DFT results

crystal	symmetry	case	theory	remark	result
ordoñezite (zinc antimonate)	-	Zn vacancy, at the chemical potential limit most favorable to the defect	r²SCAN with HSE06 band edges	further charges may be stable	defect formation energy ΔH_D,q (q = +2, E_F = E_V) 3.09 eV; defect formation energy ΔH_D,q (q = 0, E_F = E_V) 5.04 eV; defect formation energy ΔH_D,q (q = -1, E_F = E_V) 5.55 eV; defect formation energy ΔH_D,q (q = -2, E_F = E_V) 6.80 eV
monoclinic Tl3Co2Cl8	C2/m	-	r²SCAN+U+rVV10	-	E_f -0.98 eV per atom
trigonal La3Sb2Se	P-3m1	-	r²SCAN+rVV10	-	intensity reflection coefficient at 450 nm 34 %; intensity reflection coefficient at 550 nm 34 %; intensity reflection coefficient at 633 nm 34 %; intensity reflection coefficient at 650 nm 33 %
tetragonal Ca2Ni4AlGe3	P-4m2	-	r2SCAN	-	elastic stiffness constant C11 162 GPa; elastic stiffness constant C12 53.5 GPa; elastic stiffness constant C13 96.0 GPa; elastic stiffness constant C33 146 GPa; elastic stiffness constant C44 54.0 GPa; elastic stiffness constant C66 36.6 GPa